Simulation summary

Task: estimate the r2SCAN+rVV10 with HSE06 band edges result for cubic SrMg(111)/olivine-type Ca$_{2}$GeO$_{4}$(010) (remark: this method failed a lab check: a barrier's change between two metals on one substrate).
Answer: Schottky barrier Φ$_{n}$ 0.30 eV and Schottky barrier Φ$_{p}$ 5.15 eV

Q: What does r2SCAN+rVV10 with HSE06 band edges give for orthorhombic BaPd(010)/cubic Si(110) (remark: this method failed a lab check: a barrier's change between two metals on one substrate)?
A: The Schottky barrier Φ$_{n}$ is 0.65 eV and the Schottky barrier Φ$_{p}$ is 0.46 eV.

Q: What does r2SCAN with hybrid band edges give for amorphous Al0.8Ca0.2O1.4 on 4H-SiC (remark: a learned potential made the glass; this method failed a lab check: barrier for electrons)?
A: The electron barrier height is 1.349 eV.

Q: What does r2SCAN+rVV10 with HSE06 band edges give for fcc Cu(110)/orthorhombic PtO$_{2}$(010) (remark: this method failed a lab check: a barrier's change between two metals on one substrate)?
A: The Schottky barrier Φ$_{n}$ is 1.08 eV and the Schottky barrier Φ$_{p}$ is 1.03 eV.

Q: What does r2SCAN with HSE06 band edges give for YSn$_{3}$ on an InGaAs$_{2}$(001) substrate (remark: this method failed its lab check)?
A: The Schottky barrier Φ$_{n}$ is -0.37 eV and the Schottky barrier Φ$_{p}$ is 0.89 eV.

Task: estimate the r2SCAN with HSE06 band edges result for PdSi on a Si(001) substrate, with Sb segregated at the interface (remark: this method failed its lab check).
Answer: Schottky barrier Φ$_{n}$ 0.51 eV and Schottky barrier Φ$_{p}$ 0.61 eV

Q: What does r2SCAN+rVV10 with HSE06 band edges give for Fm-3m TiC(100) on I-42d AgInS2(101) (remark: this method failed a lab check: a barrier's change between two metals on one substrate)?
A: The Schottky barrier Φ$_{n}$ is 0.55 eV and the Schottky barrier Φ$_{p}$ is 0.90 eV.

Q: What does r2SCAN+rVV10 with HSE06 band edges give for ML GeSe contacted by Au(111) (remark: this method failed a lab check: a barrier's change between two contacts, against spectra)?
A: The Schottky barrier Φ$_{n}$ is 1.17 eV and the Schottky barrier Φ$_{p}$ is 0.70 eV.